formula, symmetry, functional, result
Cs2OsO2F4, C2/m, DFT-PBEsol, volume of the conventional unit cell (18 atoms) 334.5 Å³
trilithium arsenide, Fm-3m, PET-OMat-S (machine-learned potential), volume of the conventional unit cell 229.5 Å³; number of formula units Z 4
Sr2CuInO3S, P4/nmm, MACE-MPA-0 (machine-learned potential), volume of the conventional unit cell (Z = 2) 269.4 Å³
AgGaSiSe4, I-4, DFT (r2SCAN), volume of the conventional unit cell (14 atoms) 347.6 Å³
Sc2Ni8ZnAu, P-4m2, PET-OMat-S (machine-learned potential), volume of the conventional unit cell 156.1 Å³; number of formula units Z 1; volume per atom 13.00 Å³
CoCu, P-6m2, SevenNet-0 (machine-learned potential), volume of the conventional unit cell (Z = 1) 22.87 Å³
HfSe4, P4/mcc, DFT (r2SCAN), volume of the conventional unit cell (Z = 2) 248.5 Å³
Cs3TaO4, I-42m, hybrid DFT (HSE06), volume of the conventional unit cell 446.3 Å³; number of atoms in the cell 16; volume per atom 27.89 Å³
Cd6SeS3Te2, C2, hybrid DFT (HSE06), volume of the conventional unit cell (Z = 2) 698.5 Å³
NaCu3Re6Te3S8, R-3c, DFT (r2SCAN), "volume of the conventional unit cell (hexagonal axes, Z = 6) 2972 Å³"
Mg2InAl, P4/mmm, DFT (r2SCAN), volume of the conventional unit cell 83.20 Å³; number of formula units Z 1
TbPt2Be2, P4/nmm, DFT (r2SCAN), volume of the conventional unit cell 151.4 Å³; number of formula units Z 2
NaGaSeTe, I212121, DFT (r2SCAN), volume of the conventional unit cell (Z = 4) 475.4 Å³; volume per atom 29.71 Å³
HgAlSeBr, P3m1, r²SCAN+rVV10, volume of the conventional unit cell (4 atoms) 116.1 Å³
BeCu2SiSe4, I-42m, DFT-PBEsol, volume of the conventional unit cell (16 atoms) 309.5 Å³; volume per atom 19.34 Å³
EuCu2Al3, P6/mmm, DFT (r2SCAN), volume of the conventional unit cell (6 atoms) 103.2 Å³